Calculated properties

DD-r2SCANH predicts that trigonal Mg2In2S3Te2 [P-3m1] has a calculated band gap of 2.29 eV.
r2SCAN+rVV10 predicts that rhombohedral Ac2SnI2 [R-3m] has a band centre from the valence band top (filled shells, Sn 5p) of -0.69 eV, an electrons per atom (filled shells, I 5p) of 5.2 and a band centre from the valence band top (filled shells, I 5p) of -3.48 eV.
r2SCAN gives PdCuSn4 [I4/mcm] a mean Bader charge (Pd) of -0.70 e, a mean Bader charge (Cu) of -0.06 e and a mean Bader charge (Sn) of 0.19 e.
PBEsol+DMFT predicts that 1T-VSe2 [P-3m1] (-2% uniaxial strain along [0001]) has a calculated band gap of 0.00 eV.
r2SCAN+rVV10 gives AlSn2Bi [Pmm2] a net magnetic moment of 0.00 μB/atom.
PBE0 gives the In-In pair (In_Sn–In_Sn) in cassiterite (SnO2) a binding energy (positive if they attract) (In_Sn(0) + In_Sn(+1) → In_Sn–In_Sn(+1)) of 0.26 eV, a binding energy (positive if they attract) (In_Sn(0) + In_Sn(0) → In_Sn–In_Sn(0)) of 0.32 eV, a binding energy (positive if they attract) (In_Sn(-1) + In_Sn(0) → In_Sn–In_Sn(-1)) of 0.24 eV and a binding energy (positive if they attract) (In_Sn(-1) + In_Sn(-1) → In_Sn–In_Sn(-2)) of -0.39 eV.
PBEsol predicts that CaHP [Pnma] has a bulk modulus of 47 GPa.
HSE06 gives LiGaS2 [Pna21] a formation energy of -1.15 eV/atom.
HSE06 predicts that triclinic B4C [P1] has a sizes of the largest moments within atomic spheres (C) of 0.15 μB.
rev-vdW-DF2 gives a nanosheet of monoclinic CrClBr2 [C2/m] (1L) a cleavage energy of 0.21 J/m2.
r2SCAN gives orthorhombic Sc6IrIn5 [Immm] a permittivity at 633 nm (ε1) of 4.1 and a permittivity at 633 nm (ε2) of 18.
SCAN predicts that orthorhombic Ca2Zn6SiGe [Amm2] has a density of states within about 0.2 eV of the Fermi level of 0.259 states/eV per atom.